Q: What does r2SCAN meta-GGA give for YNiRu2C (P4/mmm)?
A: The interband ε2 (0.5 eV) is 21, the interband ε2 (0.75 eV) is 18, the interband ε2 (1 eV) is 26, the interband ε2 (1.25 eV) is 26, the interband ε2 (1.5 eV) is 26 and the interband ε2 (2 eV) is 21.

Q: What does r2SCAN meta-GGA give for BaRh₃Ga₂ (P6/mmm)?
A: The volume is 18.3 Å³ per atom.

Task: estimate the r2SCAN meta-GGA result for YCoGa (Pnma).
Answer: largest spin moment within a sphere 1.48 μB, mean spin splitting in the top 1 eV of filled states 0.048 eV, mean spin splitting in the bottom 1 eV of empty states 0.057 eV, largest spin polarisation of a current 16 % and best other order less best altermagnet 12 meV per magnetic atom

Q: What does HSE06 hybrid DFT give for Mn 2p3/2 core electrons in BiMnVO₅ (P1̄)?
A: The binding energy from the valence band top is 637.78 eV.